Calculated properties

PET-MAD-S 1.6 (machine-learned potential) gives MgYAuGa [No. 216] a min. optical phonon freq. at Γ (imag. as negative) of 72.70 cm-1. SevenNet-0 (machine-learned potential) gives Ba2CuAuO4 [P4/mmm] (-3% biaxial strain in the (100) plane) a min. optical phonon freq. at Γ (imag. as negative) of 55.74 cm-1. PET-OMat-S (machine-learned potential) predicts that Cu2In4SbPSe4 [No. 21] has a min. optical phonon freq. at Γ (imag. as negative) of 39.66 cm-1. r²SCAN gives rhombohedral double perovskite La2MnNiO6 a min. optical phonon freq. at Γ (imag. as negative) of 52.83 cm-1. HSE12s predicts that Sc2Ru3In [No. 65] has a min. optical phonon freq. at Γ (imag. as negative) of 107.1 cm-1. PBEsol gives Fr2LuAgBr6 [Fm-3m] (+0.75% uniaxial strain along [110]) a min. optical phonon freq. at Γ (imag. as negative) of 17.90 cm-1, an ε∞ (isotropic average) of 3.917 and a n∞ (orientational average) of 1.979. PBEsol predicts that ordered Mg0.4Zn0.6Te [No. 119] (+1.5% uniaxial strain along [110], other dimensions held) has a min. optical phonon freq. at Γ (imag. as negative) of 32.17 cm-1, an ε∞ (isotropic average) of 7.539 and a n∞ (orientational average) of 2.746. PBEsol predicts that MoCuAl2 [No. 123] has a min. optical phonon freq. at Γ (imag. as negative) of 166.3 cm-1. r²SCAN gives TiTa2C2 [No. 71] a min. optical phonon freq. at Γ (imag. as negative) of 152.2 cm-1. PBEsol predicts that TiTaW2 [F-43m] has a min. optical phonon freq. at Γ (imag. as negative) of 146.3 cm-1, a λep of 0.552 and an electron mean free path (EMFP) at 300 K of 5.225 nm. r²SCAN gives iron tetranitride [No. 2] a min. optical phonon freq. at Γ (imag. as negative) of 330.2 cm-1. r²SCAN gives RbMg4P2Bi [No. 166] a min. optical phonon freq. at Γ (imag. as negative) of 54.86 cm-1. HSE06 predicts that dicopper tin trisulfide [No. 44] (at 6 GPa) has a min. optical phonon freq. at Γ (imag. as negative) of 57.54 cm-1. EAM (force field) gives TaAg2Cu3 [No. 99] (remark: doubtful: it relaxed to a cell whose proportions differ from the given one's by over 8%) a min. optical phonon freq. at Γ (imag. as negative) of 59.32 cm-1. PET-OMAD-S+D3(BJ) (machine-learned potential) gives LuInS3 [No. 36] a min. optical phonon freq. at Γ (imag. as negative) of 32.14 cm-1. rev-vdW-DF2 predicts that Al4TeSeS2 [R3m] (at 4 GPa) has a min. optical phonon freq. at Γ (imag. as negative) of 35.13 cm-1. MACE-MPA-0 (machine-learned potential) gives TiFe2Cd [No. 123] a min. optical phonon freq. at Γ (imag. as negative) of 58.91 cm-1. PBEsol predicts that Rb2CdF2Cl2 [No. 139] (at 6 GPa) has a min. optical phonon freq. at Γ (imag. as negative) of 58.70 cm-1, an ε∞ (isotropic average) of 2.890, a n∞ (orientational average) of 1.700 and a double refraction (ne − no) of 0.069. optB86b-vdW predicts that purple plague (AuAl2) (-1.5% biaxial strain in the (111) plane) has a min. optical phonon freq. at Γ (imag. as negative) of 227.9 cm-1. MACE-MPA-0 (machine-learned potential) predicts that AgBiOTe [No. 129] has a min. optical phonon freq. at Γ (imag. as negative) of 18.03 cm-1. PET-MAD-S 1.6 (machine-learned potential) predicts that chalcopyrite zinc tin nitride (+0.5% biaxial strain in the (001) plane) has a min. optical phonon freq. at Γ (imag. as negative) of 147.1 cm-1. r²SCAN gives Mg3InGe8 [No. 166] a min. optical phonon freq. at Γ (imag. as negative) of 39.14 cm-1. r²SCAN predicts that CuCdAlS3 [Cm] has a min. optical phonon freq. at Γ (imag. as negative) of 59.79 cm-1. r²SCAN predicts that Pb3SnS4 [No. 166] has a min. optical phonon freq. at Γ (imag. as negative) of -39.66 cm-1. r²SCAN gives Mn2FeMoO6 [No. 146] (remark: doubtful) a min. optical phonon freq. at Γ (imag. as negative) of 149.6 cm-1. PBEsol predicts that Al2In3Ga3N8 [No. 156] has a min. optical phonon freq. at Γ (imag. as negative) of 46.07 cm-1. r²SCAN gives HfTiNi2W2 [No. 44] a min. optical phonon freq. at Γ (imag. as negative) of 33.75 cm-1. BEEF-vdW predicts that VCo3S4 [P-43m] has a min. optical phonon freq. at Γ (imag. as negative) of 112.4 cm-1. r²SCAN predicts that GeC2N4 [No. 224] has a min. optical phonon freq. at Γ (imag. as negative) of -151.8 cm-1. MACE-MPA-0 (machine-learned potential) predicts that orthorhombic cadmium orthostannate (-1.2% biaxial strain in the (100) plane) has a min. optical phonon freq. at Γ (imag. as negative) of 70.83 cm-1. r2SCAN+D3(BJ) predicts that BaSeSO6 [No. 146] (+1.6% biaxial strain in the (0001) plane) has a min. optical phonon freq. at Γ (imag. as negative) of 22.11 cm-1. PBEsol gives Lu3GaN [Pm-3m] a min. optical phonon freq. at Γ (imag. as negative) of 103.1 cm-1, a λep of 0.238 and an electron mean free path (EMFP) at 300 K of 9.449 nm.